{"compound": "Ga3 N1 P2", "space_group": "Imm2", "method": "DFT (r2SCAN)", "volume of the conventional unit cell (12 atoms) [Å³]": 202.9, "volume per atom [Å³]": 16.91}